Simulation summary

GaAl2As2Sb [Imm2], biaxially strained by +1.2% in the (010) plane; PBEsol; lowest ω_opt(Γ) (< 0 if imaginary) 67.92 cm⁻¹; isotropic average of the lattice thermal conductivity tensor at room temperature 26.80 W/mK; directionally averaged lattice thermal conductivity at room temperature without isotope scattering 27.17 W/mK
YLuAl2O6 [P4/mmm]; PBEsol; lowest ω_opt(Γ) (< 0 if imaginary) -264.5 cm⁻¹; average high-frequency dielectric constant 4.694; n∞ (orientational average) 2.167; Δn (ne − no) 0.001
Cd2Hg3S3Se2 [Imm2]; PBEsol; lowest ω_opt(Γ) (< 0 if imaginary) 22.01 cm⁻¹
K2SrI4 [C2/m]; PBEsol; lowest ω_opt(Γ) (< 0 if imaginary) 26.69 cm⁻¹; average high-frequency dielectric constant 3.195; n∞ (orientational average) 1.788
Ni5Cu [P4/mmm]; EAM (force field); lowest ω_opt(Γ) (< 0 if imaginary) 107.1 cm⁻¹
CuSnO3 [Pnma]; SevenNet-l3i5 (machine-learned potential); lowest ω_opt(Γ) (< 0 if imaginary) -149.4 cm⁻¹
Si5C [P3m1]; HSEsol; lowest ω_opt(Γ) (< 0 if imaginary) 104.8 cm⁻¹
Cu3In [Pm-3m]; PBEsol; lowest ω_opt(Γ) (< 0 if imaginary) 113.4 cm⁻¹; total EPC strength λ 0.310; electronic mean free path at room temperature 15.88 nm
SrSiN2 [I-42d], on the lattice of SrGeN2; HSE06; lowest ω_opt(Γ) (< 0 if imaginary) 98.49 cm⁻¹
InNbCu4 [F-43m]; HSE06; lowest ω_opt(Γ) (< 0 if imaginary) 91.31 cm⁻¹
InAl2GaBAs5 [Cm], biaxially strained by +3% in the (001) plane, cell otherwise fixed; MACE-MPA-0 (machine-learned potential); lowest ω_opt(Γ) (< 0 if imaginary) 53.73 cm⁻¹
BaMnP [P4/nmm]; SevenNet-0 (machine-learned potential); lowest ω_opt(Γ) (< 0 if imaginary) 51.34 cm⁻¹
Ti2V2GeSi [P4mm]; MACE-MPA-0 (machine-learned potential); lowest ω_opt(Γ) (< 0 if imaginary) 133.7 cm⁻¹
CsYS2 [P63/mmc]; PET-OMat-S (machine-learned potential); lowest ω_opt(Γ) (< 0 if imaginary) 41.75 cm⁻¹
La4Cu3Ge [Pmm2], biaxially strained by +2.4% in the (001) plane; PBEsol; lowest ω_opt(Γ) (< 0 if imaginary) 28.90 cm⁻¹
WNbGeSi3 [Cm]; PET-OMAD-S (machine-learned potential); lowest ω_opt(Γ) (< 0 if imaginary) 152.1 cm⁻¹